Calculated properties

monoclinic francium neptunium oxide (FrNp₃O₉) in #10 by HSE06 -> calculated energy gap for one spin direction 3.04 eV
Zn3Al24O40 in Cm by HSE06 -> calculated energy gap for one spin direction 5.88 eV
LiPbRu2O8 in C2/m by HSE06 -> calculated energy gap for one spin direction 2.33 eV
cubic cobalt platinum oxide (Co₂Pt₂O₇) in #227 by HSE06 -> calculated energy gap for one spin direction 3.94 eV
monoclinic rubidium copper iron fluoride (Rb₂Cu₃FeF₁₂) in #12 by HSE06 -> calculated energy gap for one spin direction 4.22 eV
Rb5F6 in C2/m by HSE06 -> calculated energy gap for one spin direction 8.19 eV
cubic strontium rhodium oxide (Sr₂Rh₂O₇) in #227 by HSE06 -> calculated energy gap for one spin direction 2.61 eV
CrV4Se8 in F-43m by HSE06 -> calculated energy gap for one spin direction 2.10 eV
AgV6O15 in P-1 by HSE06 -> calculated energy gap for one spin direction 2.91 eV